First-principles data

We ran HSE06 on the boron vacancy in Mg$_8$B$_5$N$_{10}$I (Imma) (site 8h at 0 0.11 0.1) and found that its (0/−) thermodynamic transition level above the valence band edge is 3.18 eV and its (0/−) thermodynamic transition level below the conduction band edge is 0.75 eV.
We ran r2SCAN+SOC on YLu$_3$Zr$_2$P$_6$ (Amm2) (+1.5% biaxial strain in the (010) plane) and found that its DOS within ~0.4 eV of E$_F$ is 0.261 states/eV per atom.
We ran r2SCAN on Y2VIr4Ge3 (P-4m2) and found that its electronic DOS at the Fermi energy is 0.54 per eV per atom.
We ran r2SCAN on Sc2ZrS3 (P63/mmc) and found that its PDOS(E$_F$) of scandium 3d orbitals per eV per atom of Sc is 0.76, its PDOS(E$_F$) of zirconium 4d orbitals per eV per atom of Zr is 0.47 and its PDOS(E$_F$) of sulfur 3p orbitals per eV per atom of S is 0.041.
We ran r2SCAN+D4 on L12 TmIn$_3$ and found that its formation enthalpy is -0.48 eV/atom.
When Mg$_5$RhIn$_2$ (I4/mmm) is calculated with r2SCAN, the resistivity–mean free path product along the worst axis is 12.7 ×10⁻¹⁶ Ω m².
We ran r2SCAN shifted to the HSE06 gap + spin-orbit coupling on HgBeTe2 (I-42d, tetragonal) and found that its refractive index in the long-wavelength limit is 3.00, its ε$_∞$ is 9.00, its optical constant n at 589 nm is 3.57, its Δn(λ → ∞) is 0.166, its birefringence at a wavelength of 589 nm is 0.259 and its direct absorption edge (α = 1 μm⁻¹) is 1.82 eV.
When CaPdGa4 (Cmcm) is calculated with r2SCAN, the spectral reflectance R(λ) at 450 nm is 65 %, the spectral reflectance R(λ) at 550 nm is 69 %, the spectral reflectance R(λ) at 633 nm is 68 % and the spectral reflectance R(λ) at 650 nm is 68 %.
When MnSe (P6$_3$/mmc) is calculated with PBEsol, the net magnetic moment μ is 0.00 μ_B/atom.
When SrIr$_2$O$_6$ (P$\bar{3}$1m) is calculated with r2SCAN and PBEsol+U, the ε$_∞$ is 17.8, the ε$_0$ − ε$_∞$ is 4.75, the refractive index is 4.22, the linear birefringence is 2.446, the below-bandgap Fresnel reflectance is 0.380 and the electronic polarisability is 25.6 Å³ per formula unit.
We ran r2SCAN+rVV10 on Ge$_{0.16}$Te$_{0.5}$S$_{0.34}$ glass (remark: a learned potential made the glass; the alloy has partly unmixed; this method failed its lab check; its conductivities tend to be low) and found that its κ$_{AF}$(300 K) is 0.132 W m⁻¹ K⁻¹ and its thermal diffusivity coefficient at 300 K is 0.110 mm²/s.
We ran r2SCAN on TlCO3 (R-3) and found that its mean atomic volume is 14.7 Å3/atom.